Li1 Mn2 O8 P2 (space group No. 4) was studied in r2SCAN+U, where its largest spin moment within a sphere equals 4.07 μB and its best other order less best altermagnet equals -14 meV per magnetic atom.

Within DD-r2SCANH, indium(III) tungstate (In₂W₃O₁₂) (space group No. 60) is found to have a theoretical smallest direct gap of 8.146 eV.

Within r2SCAN+rVV10, calcium scandium selenide (CaSc₂Se₄) (space group No. 10) is found to have an elastic constant (C44) of 32.4 GPa, an elastic constant (C55) of 37.8 GPa, an elastic constant (C66) of 39.7 GPa, an elastic constant (C15) of -14.7 GPa, an elastic constant (C25) of 9.0 GPa and an elastic constant (C35) of -2.5 GPa.

manganese rhodium boride (Mn₂Rh₆B) (space group No. 225) was studied in DFT (r2SCAN), where its absorption of a small sphere in water (400 to 700 nm) equals 14 μm²/μm³ and its absorption of a small sphere in water (700 to 1350 nm) equals 3.0 μm²/μm³.